{"compound": "tetragonal Ti2Ni2IrPtAl2", "space_group": "P-4m2", "method": "DFT-r2SCAN", "density ρ [g cm⁻³]": 9.89}